DFT results

Q: What does HSE06+SOC give for CB electrons in Sn2CdBeP4 (I-4)?
A: The maximum S²σ/τ at room temperature for abs(S) ≥ 100 μV/K is 6.1 ×10¹⁰ W/(m K² s) and the maximum S²σ/τ at 600 K for abs(S) ≥ 100 μV/K is 38 ×10¹⁰ W/(m K² s).